First-principles data

- Nb2Se3 (P21/m): r2SCAN+rVV10 4d-projected local density of states at the Fermi level per eV per niobium atom 0.66, 4p-projected local density of states at the Fermi level per eV per selenium atom 0.13
- Ti4ZnAl3 (P4/mmm): r²SCAN 3d-projected local density of states at the Fermi level per eV per titanium atom 0.92, 3d-projected local density of states at the Fermi level per eV per zinc atom 0.014, 3p-projected local density of states at the Fermi level per eV per aluminum atom 0.16
- La2Rh4GaSn3 (P-4m2): r²SCAN 5p-projected local density of states at the Fermi level per eV per tin atom 0.47
- Ag5Zn4In (P4/mmm): r²SCAN 4d-projected local density of states at the Fermi level per eV per silver atom 0.034, 3d-projected local density of states at the Fermi level per eV per zinc atom 0.004, 5s-projected local density of states at the Fermi level per eV per indium atom 0.15, 5p-projected local density of states at the Fermi level per eV per indium atom 0.31